According to r²SCAN shifted to the HSE06 gap, RbNa2AlF6 (space group P21/c) has a refractive index at long wavelengths of 1.37, an electronic permittivity of 1.86, a refractive index at 589 nm of 1.37, a birefringence at long wavelengths of 0.002, a birefringence at 589 nm of 0.002 and a Abbe number of 120.
According to r²SCAN+rVV10, Sr3Ca3TiS8 (space group R-3m) has a distance to the next valence band of 0.00 eV.